DFT results

Ba2MgIn3Sn4 (space group P-4m2) was studied in r²SCAN (remark: metallic, and in good metals electrons carry most of the heat), where its bulk over shear modulus equals 3.10, its longitudinal sound speed equals 3.13 km/s, its transverse sound speed equals 1.49 km/s, its mean sound speed equals 1.67 km/s, its Debye temperature equals 158 K and its minimum lattice thermal conductivity equals 0.34 W/(m K).

the Si0.9375Sn0.0625–Si0.875Ge0.125 heterointerface, pseudomorphic on Si(110) was studied in HSE06 + SOC, where its electron barrier from the first layer into the second equals 0.105 eV, its hole barrier from the first layer into the second equals 0.132 eV, its computed first layer's gap equals 0.778 eV and its computed second layer's gap equals 1.016 eV.

Within HSE06, N on O's site next to Si on Y's site in cubic Y2O3 (space group Ia-3) is found to have a transition level above valence band (+1/0) of 2.33 eV, a transition level below conduction band (+1/0) of 3.33 eV, a transition level above valence band (0/-2) of 4.87 eV and a transition level below conduction band (0/-2) of 0.79 eV.

K2FeRuO6 (space group Fm-3m) (1 + 1 superlattice) was studied in CHGNet 0.3.0 (machine-learned potential), where its volume equals 12.4 Å³/atom.